At the time-dependent r2SCAN level, the tungsten ruthenium boride WRuB4 [P-6m2] shows a main EELS peak energy (TDDFT) of 26.2 eV.